First-principles data

DFT (PBE) gives Ru₂Ge₃ (P4̄c2, no. 116) a formation energy per atom of -0.3 eV/atom.

r2SCAN+U predicts that MnSb₂O₆ (P321, no. 150) has a formation energy per atom of -1.8 eV/atom.

r2SCAN meta-GGA predicts that YZr₃C₂S₂ (P3m1, no. 156) has a formation energy per atom of -1.5 eV/atom.

revPBE+D3 predicts that Nb₄AlC₃ (P6₃/mmc, no. 194) has a formation energy per atom of -0.6 eV/atom.

r2SCAN meta-GGA gives Sr₆Rh₂Pd (P3̄1m, no. 162) a formation energy per atom of -0.2 eV/atom.

r2SCAN meta-GGA gives Ta₂NbAu₂ (I4/mmm, no. 139) a formation energy per atom of -0.2 eV/atom.

r2SCAN-L gives Rb₂NaLiSe₂ (P4̄m2, no. 115) a formation energy per atom of -1.3 eV/atom.

r2SCAN+rVV10 gives FeCN₃H₆S₂ (P2₁/c, no. 14) a formation energy per atom of -0.4 eV/atom.

HSE06 hybrid DFT gives D03 Mn3Ga (Fm-3m) (remark: not the ground state; doubtful) a formation energy per atom of 0.1 eV/atom.

Experiment gives GeO2 (P3121) a formation enthalpy of -540.1 kJ/mol (quartz form, 298 K). r2SCAN meta-GGA gives alpha-quartz GeO₂ a formation energy per atom of -1.8 eV/atom.

r2SCAN+rVV10 predicts that GeV₄Te₈ (F4̄3m, no. 216) has a formation energy per atom of -0.4 eV/atom.

r2SCAN meta-GGA predicts that Ce2Co2Ge2C (C2/m) has a formation energy per atom of -0.6 eV/atom.

r2SCAN meta-GGA predicts that Ca3Ni2In3 (C2/m) has a formation energy per atom of -0.4 eV/atom.

PET-OMat-S (machine-learned potential) gives TiNiRu₅ (P4/mmm, no. 123) a formation energy per atom of 0.2 eV/atom.

As measured, Nb2O5 (phase not stated) has a formation enthalpy of -454 kcal/mol (298 K). r2SCAN meta-GGA gives Nb₂O₅ (P4₁2₁2, no. 92) a formation energy per atom of -2.9 eV/atom.

r2SCAN+U predicts that BaIn₂TiF₈ (P2/m, no. 10) has a formation energy per atom of -3.1 eV/atom.